crystal; space group; theory; energy above hull [meV/atom]; cohesive energy [eV/atom]; states at Fermi level [per eV per atom]; unenhanced Sommerfeld coefficient [mJ/(mol K²)]; density [g/cm³]
orthorhombic Y4Pd3Cu; Pmm2; r2SCAN meta-GGA; 1; 4.84; 0.64; 12.00; 6.91